Calculated properties

Q: What does r²SCAN shifted to the HSE06 gap give for LiHoF4 in I41/a?
A: The refractive index at long wavelengths is 1.48, the electronic permittivity is 2.20, the refractive index at 589 nm is 1.49, the birefringence at long wavelengths is 0.012, the birefringence at 589 nm is 0.012 and the Abbe number is 110.
Experimentally, LiHoF4 (I41/a) has a refractive index of 1.498 (single crystal, at 589 nm, along c).